{"formula": "Cu2Ti3Nb2O12", "sg": "No. 2", "xc": "HSE06", "calculated E_gap [eV]": 2.00}
{"formula": "Ti2PtNiGe2", "sg": "No. 160", "case": "+2% uniaxial strain along [0001], other dimensions held", "xc": "HSE06", "calculated E_gap [eV]": 1.05}
{"formula": "HfCr2N", "sg": "No. 129", "case": "on the lattice of HfV2N", "xc": "HSE06", "calculated E_gap [eV]": 0.00}
{"formula": "NiLa3O", "sg": "No. 221", "xc": "SCAN", "calculated E_gap [eV]": 0.00}
{"formula": "MgS2O7", "sg": "P-1", "xc": "AM05", "calculated E_gap [eV]": 5.83}
{"formula": "VPtAl", "sg": "F-43m", "case": "on the lattice of TaPtAl", "xc": "r2SCAN", "calculated E_gap [eV]": 0.26}
{"formula": "Mg2MnCl6", "sg": "C2/m", "case": "sheet, 1 layer", "xc": "HSE06", "calculated E_gap [eV]": 4.98}
{"formula": "InVO4-III", "xc": "PBEsol", "calculated E_gap [eV]": 3.09}